DFT results

Rb2AgRhH6 (P-3m1); G0W0+BSE; energy of the lowest bright exciton: 3.811 eV; refractive index at 589 nm with excitons: 1.950
Pd2SnPbF12 (R-3m); G0W0+BSE; energy of the lowest bright exciton: 4.422 eV